First-principles data

Q: What does DFT (r2SCAN) give for Co2N (Pbcn)?
A: The average volume of cobalt atoms by Bader partitioning is 9.7 Å3 and the average volume of nitrogen atoms by Bader partitioning is 8.0 Å3.